Simulation summary

hexagonal Ta2WMoP4 (P-6m2, #187)
functional: SevenNet-0 (machine-learned potential)
cell volume V: 121.2 Å³
number of formula units Z: 1

orthorhombic BaZrOs3PtAl3 (Pmmn, #59)
functional: r²SCAN
cell volume V (18 atoms): 340.0 Å³

triclinic C26H20N4O18Tb2 (P-1, #2)
functional: r²SCAN+rVV10
cell volume V: 694.4 Å³
number of atoms in the cell: 70

rhombohedral ZrSSe (R3m, #160)
functional: LDA
cell volume V (hexagonal axes): 199.2 Å³
number of formula units Z: 3